We ran rev-vdW-DF2 on matlockite-type BiOBr and found that its cell volume (Z = 2) is 127.6 Å³.

We ran LDA on triclinic HfWGeSiO₈ [P-1, No. 2] and found that its cell volume is 119.8 Å³ and its number of formula units Z is 1.

We ran r²SCAN on monoclinic Ca₃WInAs₅ [Cm, No. 8] and found that its cell volume is 3995 Å³, its number of formula units Z is 16 and its volume per atom is 24.97 Å³.

We ran GGA-PBEsol on tetragonal Hf₅In [P4/mmm, No. 123] and found that its cell volume (6 atoms) is 129.0 Å³.

We ran MACE-MPA-0 (machine-learned potential) on orthorhombic SrYPt₄C₄ [F222, No. 22] (remark: doubtful: it relaxed to a cell whose proportions differ from the given one's by over 8%) and found that its cell volume (Z = 4) is 597.6 Å³.

When hexagonal ScInS₂ [P6₃/mmc, No. 194] is calculated with HSE06, the cell volume is 180.8 Å³ and the number of atoms in the cell is 8.

We ran GGA-PBEsol on monoclinic Hf₅As₅O₂ [C2/m, No. 12] and found that its cell volume is 401.3 Å³ and its number of atoms in the cell is 24.

When tetragonal Ta₃Ru₂Al [P4/mmm, No. 123] is calculated with r²SCAN, the cell volume (Z = 1) is 97.40 Å³ and the volume per atom is 16.23 Å³.

We ran GGA-PBEsol on orthorhombic Ta₂MoCo₅ [Pmmm, No. 47] and found that its cell volume is 98.58 Å³, its number of formula units Z is 1 and its volume per atom is 12.32 Å³.

We ran SevenNet-0 (machine-learned potential) on SrAl2TiO6 [R32] and found that its cell volume (hexagonal axes) is 311.8 Å³ and its number of formula units Z is 3.

When triclinic Cd₃Hg₃S₂Se₄ [P1, No. 1] is calculated with PET-OMAD-S (machine-learned potential), the cell volume is 326.9 Å³ and the number of atoms in the cell is 12.

We ran r²SCAN on tetragonal Th₄CuAg₃As₄O₄ [I-42m, No. 121] and found that its cell volume is 573.5 Å³ and its number of formula units Z is 2.

We ran rVV10 on monoclinic Hf₃TaS₂Te₅Se [Pm, No. 6] and found that its cell volume is 334.9 Å³ and its number of atoms in the cell is 12.

We ran r2SCAN+rVV10 on trigonal K₃Na(SO₄)₂ [P-3m1, No. 164] and found that its cell volume is 206.2 Å³ and its number of atoms in the cell is 14.

We ran PBEsol+SOC on cubic Zr₃Cd [Pm-3m, No. 221] and found that its cell volume is 84.89 Å³ and its number of formula units Z is 1.

When PtPdSi2 [Pmc21] is calculated with PET-MAD-S 1.6 (machine-learned potential), the cell volume is 119.5 Å³, the number of atoms in the cell is 8 and the volume per atom is 14.94 Å³.